TaNb3PN3 [#8] by PET-OMAD-S (machine-learned potential) → conventional cell volume 190.4 Å³, number of atoms in the cell 16
Cu6Sn2BiSb [#187] by rSCAN → unit cell volume (10 atoms) 182.4 Å³, volume per atom 18.24 Å³